First-principles data

AlCo$_{2}$Si (No. 123); r²SCAN; cell volume V (Z = 1) 43.39 Å³; volume per atom 10.85 Å³
Ag$_{2}$Au$_{2}$Ti$_{3}$Zr$_{5}$ (No. 44); r²SCAN; unit cell volume 473.0 Å³; number of formula units Z 2; volume per atom 19.71 Å³
manganese titanate (No. 161); GGA-PBE; cell volume (hexagonal axes) 327.0 Å³; number of formula units Z 6
chromium gallium carbide (No. 194); DFT-LDA; conventional cell volume (8 atoms) 83.68 Å³